{"formula": "Sc₈Se₃S₄", "sg": "C2/m, No. 12", "xc": "r2SCAN", "Sc 3d orbital occupancy per atom": 2.0, "E_F-referenced center of mass of the occupied Sc 3d partial DOS [eV]": -3.09, "Se 4p orbital occupancy per atom": 4.7, "E_F-referenced center of mass of the occupied Se 4p partial DOS [eV]": -5.26, "S 3p orbital occupancy per atom": 4.7, "E_F-referenced center of mass of the occupied S 3p partial DOS [eV]": -5.69}
{"formula": "La5GaSe8", "sg": "I-4", "xc": "HSE06", "optical permittivity ε_opt": 8.63, "refractive index n": 2.94, "birefringence": 0.046, "below-gap reflectance": 0.242, "electronic part of the polarisability (α_el) [Å³ per formula unit]": 63.8}
{"formula": "Ca2Zn4Ga3Ge", "sg": "P-4m2", "xc": "r2SCAN", "electric field gradient V_zz at Ca [×10²¹ V/m²]": 1.22, "asymmetry parameter η of the Ca EFG tensor": 0.40, "magnitude of the Ca quadrupole coupling constant [MHz]": 1.21, "highest NQR transition frequency for Ca [MHz]": 0.254, "electric field gradient V_zz at Ge [×10²¹ V/m²]": -7.73, "asymmetry parameter η of the Ge EFG tensor": 0.00}
{"formula": "ZnB4N4", "sg": "P-3m1", "xc": "r²SCAN+rVV10", "reflectance contrast between polarisations at 1550 nm [points]": 75}
{"formula": "Ir₂NiGe₃", "sg": "R3̄c, No. 167", "xc": "r2SCAN", "lightness in the CIE L*a*b* color space": 79, "colour parameter a*": 0.00, "CIE 1976 b* coordinate": 8, "C* (CIELAB color)": 8}
{"formula": "Ga₂Ca₅Sb₆", "sg": "Pbam, No. 55", "case": "Sn substitutional on Sb (SnSb), Wyck. 4h, x/a = 0.02, y/b = 0.4, z/c = 0.5, allowed chemical potentials that minimize the defect's E_f", "xc": "r²SCAN+rVV10 with HSE06 band edges", "formation energy (E_F = E_g/2) [eV]": 0.30}
{"formula": "Al₃PAsSb", "sg": "C222, No. 21", "case": "under uniaxial strain of -3% in the [010] direction, other dimensions fixed", "xc": "r2SCAN", "average distance from each atom to its closest neighbor [Å]": 2.433, "shortest center-to-vertex distance in the Sb coordination polyhedron [Å]": 2.586, "longest Sb–X distance (X = first-shell neighbor) [Å]": 2.597}
{"formula": "P4mm BaTiO3(110) on R3m Sb2TeSe2(0001)", "xc": "r²SCAN+rVV10 with HSE06 band edges", "valence band discontinuity ΔE_v (positive if higher in BaTiO₃) [eV]": -1.90}
{"formula": "Sc3CSe2", "sg": "C2/m", "xc": "r2SCAN", "elastic tensor component C46 [GPa]": 12.5}
{"formula": "K2LiRhH6", "sg": "P-3m1", "xc": "r2SCAN", "n-type DOS effective mass [m_e]": 1.9, "effective DOS N_c (T = 300 K) [cm^-3]": 6.3e+19, "ΔE to next CB [eV]": 0.63, "energy offset between the first and second valence bands [eV]": 0.00}
{"formula": "CdAlSbTe", "sg": "R3m", "case": "Cr on Al's site, in the growth that favours it most", "xc": "r²SCAN+rVV10 with HSE06 band edges", "formation energy at the VBM for charge state +1 [eV]": 1.36, "formation energy at the VBM for charge state 0 [eV]": 1.49, "formation energy at the VBM for charge state -1 [eV]": 2.33, "formation energy at the VBM for charge state -2 [eV]": 3.89}
{"formula": "CuSO4", "sg": "Pnma", "case": "(011) surface", "xc": "r2SCAN", "E_ads(H) from r2SCAN [eV]": -1.02}
{"formula": "C15H20O3", "sg": "P-1", "xc": "r²SCAN+rVV10", "electron effective mass m* along a direction tilted 10° from the reciprocal axis a* [m_e]": 4.7, "electron effective mass m_e* (7° off the b-axis) [m_e]": 18}
{"formula": "WHfBaO₆", "sg": "Pna2₁, No. 33", "xc": "r2SCAN", "density ρ [g/cm^3]": 7.75, "formation energy with respect to competing phases [meV per atom]": 68, "cohesion energy [eV per atom]": 6.83}
{"formula": "K₅Rb₂O₂Br₃", "sg": "I4/mmm, No. 139", "xc": "r²SCAN+rVV10", "magnitude of the O quadrupole coupling constant [MHz]": 0.205, "highest NQR transition frequency for O [MHz]": 0.062}
{"formula": "Bi₂Pb₂Se₅", "sg": "P3̄m1, No. 164", "case": "positive charge carriers (holes)", "xc": "r²SCAN + spin-orbit coupling", "remark": "The undoped crystal's own electrons and holes change the coefficient by 10 μV/K or more up to 10¹⁸ per cm³ at 300 K, up to 10¹⁹ at 600 K and up to 10²⁰ at 900 K, and the second set's often at heavier doping and lower temperature too. Those values hang on the gap, and on giving electrons and holes the same relaxation time. r2SCAN usually makes a gap too narrow. HSE06 gives these bands a gap of 0.30 eV", "largest ratio of power factor to scattering time at room temperature [×10¹⁰ W/(m K² s)]": 25}
{"formula": "AuCu₄Ca", "sg": "P6̄m2, No. 187", "xc": "r2SCAN", "net magnetization [μB/atom]": 0.00}
{"formula": "Al₄CoPr", "sg": "Pmma, No. 51", "xc": "r²SCAN + spin-orbit coupling", "remark": "The undoped crystal's own electrons and holes change the coefficient by 10 μV/K or more up to 10²¹ per cm³ at 300 K, up to 10²¹ at 600 K and up to 10²¹ at 900 K, and the second set's often at heavier doping and lower temperature too. Those values, of which some even have their sign reversed, hang on the overlap, and on giving electrons and holes the same relaxation time. In the DFT code and without spin-orbit coupling, HSE06 gives these bands no gap", "S (undoped, τ ∝ 1/DOS, 300 K) [uV/K]": 32, "S (undoped, τ ∝ 1/DOS, 600 K) [uV/K]": 53, "S (undoped, τ ∝ 1/DOS, 900 K) [uV/K]": 64}
{"formula": "VBa₂F₆", "sg": "P2₁/c, No. 14", "xc": "r²SCAN+U", "ΔE_hull [meV per atom]": 37, "density ρ [g/cm^3]": 4.74}
{"formula": "Ga₂PAs", "sg": "P3m1, No. 156", "xc": "HISS", "lowest optical phonon frequency at Γ (imaginary shown as negative) [cm^-1]": 46.00}
{"formula": "Al₂B₄PAs₅", "sg": "Cm, No. 8", "case": "neutral As vacancy (VAs) (site 4 of 5), vs. pure elements, 36 atoms/cell", "xc": "WC", "remark": "doubtful: it includes the strain energy of another functional's geometry", "E_f [eV]": 2.36}
{"formula": "MgSeO₃·2H₂O", "sg": "P2₁/c, No. 14", "xc": "r2SCAN", "average Bader volume of Mg [Å^3]": 4.7, "average Bader volume of H [Å^3]": 1.8, "average Bader volume of Se [Å^3]": 15.1, "average Bader volume of O [Å^3]": 15.9}
{"formula": "PdK₃HS₂O₆Cl₂", "sg": "Cmc2₁, No. 36", "xc": "HSE06", "optical permittivity ε_opt": 2.62, "refractive index n": 1.62, "birefringence": 0.118, "below-gap reflectance": 0.056, "electronic part of the polarisability (α_el) [Å³ per formula unit]": 23.1}
{"formula": "FeCoCl₄", "sg": "P4̄2c, No. 112", "xc": "r²SCAN+U+rVV10", "electron effective mass [m_e]": 7.20}